DFT results

| Compound | Space group | Functional | Total spin moment [μB per formula unit] |
|---|---|---|---|
| cubic cobalt nitride Co4N | Pm-3m, no. 221 | PBE | 6.28 |